Simulation summary

DFT-PBE gives ZrTi2N3 (Immm, #71) a mean atomic volume of 10.5 Å^3/atom.

DFT-PBEsol gives B2NP (P3m1) a lowest optical-branch frequency at the BZ center (negative for an imaginary mode) of 266.3 1/cm.